Simulation summary

compound & space group & system & theory & remark & result \\
\hline
rhombohedral CsRb$_{2}$RhF$_{6}$ & R-3, #148 & - & HSE06 hybrid DFT & - & computed energy band gap 4.72 eV \\
tetragonal MgCoF$_{4}$ & I4$_{1}$md, #109 & - & r2SCAN+U & - & average vibrational frequency of the magnesium atoms 343 1/cm; average vibrational frequency of the cobalt atoms 223 1/cm; average vibrational frequency of the fluorine atoms 305 1/cm \\
tetragonal Cs$_{2}$Rb$_{2}$OBr$_{2}$ & I4/mmm, #139 & - & mBEEF & - & atomic volume 40.3 Å³ per atom \\
Sr3Ta4O12 & Im-3 & - & r2SCAN meta-GGA & - & heat of formation -3.23 eV/atom \\
LiP & P21/c & - & r2SCAN meta-GGA & - & electron DOS mass m$_{de}$ 0.61 m_e; effective DOS N$_{c}$ (T = 300 K) 1.2e+19 cm⁻³; energy difference between the first and second conduction bands 0.18 eV; m$_{h}$* 0.59 m_e; valence-band density-of-states effective mass 1.7 m_e; N$_{V}$ (300 K) 5.4e+19 cm⁻³ \\
orthorhombic TaRe$_{2}$B & Cmcm, #63 & - & GGA-PBEsol & - & net magnetization 0.00 Bohr magnetons per atom \\
tetragonal Ti$_{2}$TaRu & P4/mmm, #123 & - & r2SCAN meta-GGA & - & CIELAB lightness L* 79; colour parameter a* 1; CIE 1976 b* coordinate -4; chroma C* 4 \\
P-43m Cu3NbS4(110) on P-4m2 Si3Ge(112) [diamond structure (110)] & - & - & r2SCAN+rVV10 with HSE06 band edges & - & VBO (Cu$_{3}$NbS$_{4}$ − Si$_{3}$Ge) -1.37 eV; CBO (Cu$_{3}$NbS$_{4}$ − Si$_{3}$Ge) 0.39 eV \\
monoclinic Ti$_{9}$SnO$_{20}$ & C2/m, #12 & mobile electrons & HSE06+SOC & - & thermopower S with 1e+18 carriers/cm³ at 300 K -718 uV/K; thermopower S with 1e+19 carriers/cm³ at 300 K -520 uV/K; thermopower S with 1e+20 carriers/cm³ at 300 K -325 uV/K; thermopower S with 1e+21 carriers/cm³ at 300 K -143 uV/K \\
monoclinic CsPdTc$_{2}$O$_{8}$ & C2/m, #12 & - & r2SCAN meta-GGA & - & oxygen 2p occupation number per atom 4.7; occupied O 2p band center relative to the valence band maximum -4.78 eV \\
Rb2HoPuTe4 & P2/m & - & HSE06 hybrid DFT & 4f levels left out & computed energy band gap 1.95 eV \\
hexagonal In$_{2}$Nb$_{4}$N$_{3}$ & P-6m2, #187 & - & r2SCAN meta-GGA & - & mass per unit volume 8.37 g cm⁻³; cohesive energy 5.81 eV/atom; density of states at the Fermi energy 0.369 per eV per atom \\